Within GGA-PBE, PbBeF₄ (P3₂21) is found to have a volume of the conventional unit cell (Z = 3) of 311.9 Å³ and a volume per atom of 17.33 Å³.
K8PdTa7O23F (P4mm) was studied in r²SCANh, where its volume of the conventional unit cell equals 502.4 Å³ and its number of formula units Z equals 1.
Zr₆BSnSi (P6̄) was studied in BLYP, where its volume of the conventional unit cell equals 185.9 Å³ and its number of formula units Z equals 1.
Within r²SCAN+rVV10, RbHfON (R3m) is found to have a volume of the conventional unit cell (hexagonal axes, Z = 3) of 183.1 Å³.
CuAl₅ (Pmmm) was studied in r²SCAN, where its volume of the conventional unit cell (6 atoms) equals 90.73 Å³ and its volume per atom equals 15.12 Å³.
Within r²SCAN, Ca₂AlTaO₆ (C2/m) is found to have a volume of the conventional unit cell (20 atoms) of 222.0 Å³ and a volume per atom of 11.10 Å³.
Within r²SCAN, SrCuTeF (P4/nmm) is found to have a volume of the conventional unit cell (8 atoms) of 165.4 Å³.
Within PBE+D3(BJ), BiSc₃SeTe₅ (Cm) is found to have a volume of the conventional unit cell of 563.6 Å³ and a number of formula units Z of 2.
Zn₄SSe₃ (Cc) was studied in r²SCAN, where its volume of the conventional unit cell equals 700.6 Å³ and its number of formula units Z equals 4.
Mo₅RuGe₂ (P4̄m2) was studied in r²SCAN+D3(BJ)-ATM, where its volume of the conventional unit cell equals 117.8 Å³ and its number of atoms in the cell equals 8.
Within r²SCAN, MnSi (Pm-3m) is found to have a volume of the conventional unit cell (2 atoms) of 21.17 Å³ and a volume per atom of 10.59 Å³.
Within r²SCAN, YIn2GaN4 (P3m1) is found to have a volume of the conventional unit cell of 121.5 Å³ and a number of atoms in the cell of 8.